Calculated properties

MoWCGe (space group P3m1, no. 156)
functional: LDA
mean density of states in a window of roughly ±0.2 eV centred on E_F: 0.359 states/eV per atom
average Fermi velocity: 4.621 10⁵ m/s

CsCl-type AgLu
functional: PBE+D3(BJ)
mean density of states in a window of roughly ±0.2 eV centred on E_F: 0.542 states/eV per atom
average Fermi velocity: 6.174 10⁵ m/s
unscreened plasma energy averaged over polarisation directions: 5.298 eV
orientation-averaged ρλ product: 12.17 10⁻¹⁶ Ω m²

CaF2-type cobalt disilicide, at p = 10 GPa
functional: r²SCAN
mean density of states in a window of roughly ±0.2 eV centred on E_F: 0.306 states/eV per atom
average Fermi velocity: 8.112 10⁵ m/s
unscreened plasma energy averaged over polarisation directions: 6.749 eV
orientation-averaged ρλ product: 9.070 10⁻¹⁶ Ω m²
experiment: CoSi2 (Fm-3m) at ambient pressure: plasma energy = 5.8 eV (optical)

trinickel silicide (Ni3Si) (space group Pm-3m, no. 221), -1.6% [111] uniaxial strain
functional: GGA-PBEsol
remark: doubtful
mean density of states in a window of roughly ±0.2 eV centred on E_F: 0.454 states/eV per atom

CuAl (space group P4/mmm, no. 123)
functional: GGA-PBE
mean density of states in a window of roughly ±0.2 eV centred on E_F: 0.317 states/eV per atom

GaRu2Ta3 (space group P4/mmm, no. 123)
functional: GGA-PBEsol
mean density of states in a window of roughly ±0.2 eV centred on E_F: 0.661 states/eV per atom
Voigt–Reuss–Hill shear modulus: 74.52 GPa
polycrystalline Young's modulus (Hill): 199.7 GPa
single-crystal elastic constant C11: 398.5 GPa
single-crystal elastic constant C12: 107.5 GPa
single-crystal elastic constant C13: 149.5 GPa

Ti (space group Fm-3m)
functional: GGA-PBEsol
mean density of states in a window of roughly ±0.2 eV centred on E_F: 1.651 states/eV per atom
average Fermi velocity: 3.551 10⁵ m/s
Voigt–Reuss–Hill shear modulus: 37.45 GPa
polycrystalline Young's modulus (Hill): 101.3 GPa
single-crystal elastic constant C11: 140.0 GPa
single-crystal elastic constant C12: 102.4 GPa
experiment: Ti (P63/mmc): Young's modulus = 115.7 GPa (isotropic); Ti (α, P63/mmc): shear modulus = 45.6 GPa

nickel subsulfide (Ni3S2) (space group R32, no. 155)
functional: SCAN
mean density of states in a window of roughly ±0.2 eV centred on E_F: 0.379 states/eV per atom

W3Mo (space group Pm-3m)
functional: WC
mean density of states in a window of roughly ±0.2 eV centred on E_F: 1.273 states/eV per atom
average Fermi velocity: 4.295 10⁵ m/s

Co2Sr (space group Fd-3m, no. 227), using the SrRh2 cell parameters
functional: GGA-PBEsol
mean density of states in a window of roughly ±0.2 eV centred on E_F: 1.536 states/eV per atom
spin polarization around the Fermi energy: -77.62 %
largest single-site spin moment (m_max): 1.514 μ_B

NiRuZrSi2 (space group I-4m2, no. 119)
functional: LDA
mean density of states in a window of roughly ±0.2 eV centred on E_F: 0.460 states/eV per atom

gold (Au) (space group Fm-3m, no. 225)
functional: GGA-PBE
mean density of states in a window of roughly ±0.2 eV centred on E_F: 0.280 states/eV per atom
average Fermi velocity: 13.56 10⁵ m/s
unscreened plasma energy averaged over polarisation directions: 8.991 eV
orientation-averaged ρλ product: 8.371 10⁻¹⁶ Ω m²
experiment: plasma energy = 8.9 eV (Drude fit with constant interband permittivity)

Ru3Cu (space group P4/mmm, no. 123), using the CuAl3 cell parameters
functional: LDA
mean density of states in a window of roughly ±0.2 eV centred on E_F: 1.468 states/eV per atom
average Fermi velocity: 3.373 10⁵ m/s

Ti2HfC3 (space group I4/mmm, no. 139)
functional: r²SCAN
mean density of states in a window of roughly ±0.2 eV centred on E_F: 0.121 states/eV per atom

SnSi7 (space group R3m), on the lattice of GeSi7
functional: GGA-PBEsol
mean density of states in a window of roughly ±0.2 eV centred on E_F: 0.106 states/eV per atom

W2TaTi (space group P4/mmm, no. 123)
functional: GGA-PBEsol
mean density of states in a window of roughly ±0.2 eV centred on E_F: 1.177 states/eV per atom
average Fermi velocity: 5.112 10⁵ m/s
Voigt–Reuss–Hill shear modulus: 65.73 GPa
polycrystalline Young's modulus (Hill): 180.4 GPa
single-crystal elastic constant C11: 328.7 GPa
single-crystal elastic constant C12: 184.4 GPa